First-principles data

hybrid DFT (HSE06) gives LiGe₂N₃ (space group Cmc2₁, orthorhombic) a unit cell volume (Z = 4) of 264.5 Å³.
r2SCAN+rVV10 gives HgPF₆I (space group P1, triclinic) a unit cell volume (9 atoms) of 152.4 Å³.
DFT (LDA) predicts that SnCa₆SiNF (space group F-43m, cubic) has a unit cell volume of 838.5 Å³, a number of atoms in the cell of 40 and a volume per atom of 20.96 Å³.
PBE+D3(BJ) predicts that PbTiBr₆ (lead titanium bromide) (space group R3, rhombohedral) has a unit cell volume (hexagonal axes, 24 atoms) of 761.1 Å³.